Computed values

| Formula | Symmetry | Theory | Result |
|---|---|---|---|
| B4SbAs2P | P-42m | DFT (PBE) | volume of the conventional unit cell 115.3 Å³; number of atoms in the cell 8 |
| BiIn2Te | Cmcm | DFT (PBEsol) | volume of the conventional unit cell 515.9 Å³; number of formula units Z 4; volume per atom 32.24 Å³ |
| NaB3O5 | P21/c | r2SCANh | volume of the conventional unit cell (Z = 12) 1187 Å³; volume per atom 10.99 Å³ |
| In2Mn6N | P4/mmm | PET-OMat-S (machine-learned potential) | volume of the conventional unit cell (9 atoms) 122.5 Å³ |
| TiLi2F6 | P-31m | r2SCAN+D3(BJ) | volume of the conventional unit cell (9 atoms) 89.05 Å³ |
| AlTaN2 | P63/mmc | DFT (r2SCAN) | volume of the conventional unit cell (Z = 2) 75.28 Å³ |
| PdNiFe2 | Cmmm | DFT (r2SCAN) | volume of the conventional unit cell 100.2 Å³; number of atoms in the cell 8 |
| C28H46Pb | P-1 | r2SCAN+rVV10 | volume of the conventional unit cell 629.2 Å³; number of formula units Z 1 |
| wurtz-stannite CdLi2GeO4 | - | DFT (r2SCAN) | volume of the conventional unit cell 185.6 Å³; number of formula units Z 2; volume per atom 11.60 Å³ |
| Si7C | Pm | GFN1-xTB (tight binding) | volume of the conventional unit cell 151.4 Å³; number of atoms in the cell 8 |
| Li3Pd2Bi2 | R3m | DFT (r2SCAN) | volume of the conventional unit cell (hexagonal axes, 21 atoms) 397.3 Å³; volume per atom 18.92 Å³ |
| SbCl2F | P21/c | DFT (r2SCAN) | volume of the conventional unit cell 420.6 Å³; number of atoms in the cell 16; volume per atom 26.29 Å³ |
| Ni2Dy2Te | P-6m2 | PET-OMat-S (machine-learned potential) | volume of the conventional unit cell 111.4 Å³; number of formula units Z 1 |
| RhAgCs2Cl6 | Fm-3m | DFT (r2SCAN) | volume of the conventional unit cell 1055 Å³; number of formula units Z 4 |
| Ga3Co4Ge | P4/mmm | PET-OMat-S (machine-learned potential) | volume of the conventional unit cell 96.82 Å³; number of formula units Z 1; volume per atom 12.10 Å³ |
| Al4Ni5Ta | P4/mmm | DFT (r2SCAN) | volume of the conventional unit cell (Z = 1) 121.8 Å³ |